DFT results

Task: estimate the DFT-LDA result for CdZn₃As₄P₄ (space group P1, #1).
Answer: unit cell volume 237.9 Å³, number of atoms in the cell 12 and volume per atom 19.82 Å³

Task: estimate the r²SCAN+rVV10 result for LaSc2NbS6 (space group P-1).
Answer: unit cell volume 920.0 Å³ and number of formula units Z 4